Simulation summary

We ran r²SCAN on F6K2Th [Immm] and found that its Vzz(K) is 0.63 ×10²¹ V/m², its asymmetry parameter of the electric field gradient at K is 0.51, its K quadrupolar coupling constant CQ (absolute value) is 0.911 MHz, its highest K NQR frequency is 0.475 MHz, its Vzz(Th) is -25.3 ×10²¹ V/m² and its asymmetry parameter of the electric field gradient at Th is 0.96.
When La2SiTe [P63/mmc] is calculated with r2SCAN+rVV10, the Vzz(La) is -1.16 ×10²¹ V/m², the asymmetry parameter of the electric field gradient at La is 0.00, the La quadrupolar coupling constant CQ (absolute value) is 5.78 MHz, the highest La NQR frequency is 1.24 MHz, the Vzz(Si) is 0.32 ×10²¹ V/m² and the asymmetry parameter of the electric field gradient at Si is 0.00.